rhombohedral SrBi₂Te₄ (R-3m) / AMSET without the carriers' screening of phonons (r²SCAN's bands fitted to HSE06's, with spin-orbit coupling) / share of polar phonons in the pure crystal's scattering of electrons at 600 K: 96 % / ratio of the best axis's peak power factor with electrons at 600 K by AMSET to the worst axis's at that doping: 14.5 / peak power factor with electrons at 600 K by AMSET along the best axis: 5.2 μW/(cm K²) / conductivity with 10¹⁹ electrons per cm³ at 600 K by AMSET: 176 S/cm / mobility with 10¹⁹ electrons per cm³ at 600 K by AMSET: 91 cm²/(V s)